## NiSr2O4 (Fd-3m, No. 227)
DFT (r2SCAN) results
nearest neighbours (Ni–O): 1.85 Å
nearest neighbours (Sr–O): 2.50 Å

## BiIr2AsS2 (P2_1, No. 4)
PET-OMAD-S (machine-learned potential) results
volume: 17.7 Å³/atom

## TlAuSb (Pna2_1, No. 33)
r2SCAN+rVV10 results
theoretical band gap with spin-orbit coupling: 0.00 eV

## CuHoGe (P6_3/mmc, No. 194)
hybrid DFT (HSE06) results
undoped Seebeck coefficient (a, 300 K): -14 μV/K
undoped Seebeck coefficient (a, 600 K): -26 μV/K
undoped Seebeck coefficient (a, 900 K): -33 μV/K
undoped Seebeck coefficient (c, 300 K): 1 μV/K
undoped Seebeck coefficient (c, 600 K): -3 μV/K
undoped Seebeck coefficient (c, 900 K): -16 μV/K